Computed values

Q: What does PBEsol give for Ba2SrPbTe3S (Pm)?
A: The unit cell volume is 288.8 Å³ and the number of formula units Z is 1.

Q: What does PBEsol give for Pt6Ge2S (P-62m)?
A: The unit cell volume (Z = 1) is 136.5 Å³ and the volume per atom is 15.17 Å³.

Q: What does HSE06 give for BaSiS3 (C2/m)?
A: The unit cell volume (20 atoms) is 511.9 Å³.

Task: estimate the r2SCAN+rVV10 result for GeV2S7 (P-1).
Answer: unit cell volume 1708 Å³ and number of formula units Z 8

Q: What does HSE06 give for alpha-SmB3O6?
A: The unit cell volume is 398.0 Å³ and the number of formula units Z is 4.

Task: estimate the PET-OMAD-S (machine-learned potential) result for Al4As3P (P-43m).
Answer: unit cell volume (8 atoms) 178.0 Å³

Task: estimate the PBEsol result for Mg2SnSi2O8 (C2/m).
Answer: unit cell volume 264.7 Å³ and number of formula units Z 2

Task: estimate the CHGNet 0.3.0 (machine-learned potential) result for cubic BaZrO3.
Answer: unit cell volume 77.01 Å³ and number of atoms in the cell 5

Task: estimate the r2SCAN+SOC result for Be4Zn4S7Se (P3m1).
Answer: unit cell volume 277.6 Å³ and number of formula units Z 1

Task: estimate the PET-MAD-S 1.6 (machine-learned potential) result for Rh2Ni2Mg3In (Fmmm).
Answer: unit cell volume 466.6 Å³ and number of formula units Z 4

Q: What does MACE-MPA-0 (machine-learned potential) give for Hf2ZrNbSe8 (P-4m2)?
A: The unit cell volume (Z = 1) is 281.6 Å³.

Q: What does r2SCAN give for Sr5O3 (P21/m)?
A: The unit cell volume is 1247 Å³ and the number of atoms in the cell is 48.

Task: estimate the PBEsol result for Sc3C2 (R-3m).
Answer: unit cell volume (hexagonal axes, Z = 3) 244.2 Å³

Task: estimate the SevenNet-l3i5+D3(BJ) (machine-learned potential) result for SrCaPb2O6 (P4/mmm).
Answer: unit cell volume 152.9 Å³ and number of formula units Z 1

Q: What does PBEsol give for Pb4S3Te (Fmmm)?
A: The unit cell volume is 1766 Å³ and the number of atoms in the cell is 64.

Task: estimate the HSE06 result for Ba2Mg12Ge7 (P-6).
Answer: unit cell volume (21 atoms) 469.8 Å³